{"formula": "HfAu3 intermetallic", "sg": "I4/mmm, #139", "xc": "DFT (r2SCAN)", "E_above_hull [meV per atom]": 57, "atomisation energy per atom [eV per atom]": 4.61, "DOS at the Fermi level [per eV per atom]": 0.43, "band-structure Sommerfeld coefficient γ_band [mJ/(mol K²)]": 4.08, "crystal density [g/cc]": 17.71, "formation energy per atom including spin-orbit coupling [eV per atom]": -0.473}